When a Mg substitutional on In (Mg<sub>In</sub>) in silver indium tungstate (P2/c) is calculated with r2SCAN with HSE06 band edges (remark: further charges may be stable), the transition level ε(-/0) measured from the VBM is 0.67 eV and the transition level ε(-/0) measured down from the CBM is 2.85 eV. When a B substitutional on Si (B<sub>Si</sub>) in tetragonal silicon disulfide is calculated with HSE (remark: further charges may be stable), the transition level ε(-/+) measured from the VBM is 1.00 eV and the transition level ε(-/+) measured down from the CBM is 3.20 eV. We ran r2SCAN+rVV10 with HSE06 band edges on a Li vacancy (V<sub>Li</sub>) in As<sub>2</sub>InK<sub>2</sub>Li (Cmce) and found that its transition level ε(-/0) measured from the VBM is 0.07 eV and its transition level ε(-/0) measured down from the CBM is 1.35 eV. We ran r2SCAN with HSE06 band edges on an O vacancy (V<sub>O</sub>) in Ca<sub>7</sub>FNbO<sub>17</sub>Si<sub>4</sub> (Pc) (site 2a at 0.64 0.27 0.18) (remark: further charges may be stable) and found that its transition level ε(+/2+) measured from the VBM is 3.34 eV, its transition level ε(+/2+) measured down from the CBM is 2.24 eV, its transition level ε(0/+) measured from the VBM is 4.33 eV and its transition level ε(0/+) measured down from the CBM is 1.26 eV.